According to DFT (r2SCAN), ScTiSi (space group P-62m) has a magnetization of 0.23 T and a Fermi-level spin polarization of -37 %.
At the DFT (r2SCAN) level, Ga2SY6 (space group P21/c, #14) shows a magnetization of 0.14 T and a Fermi-level spin polarization of 28 %.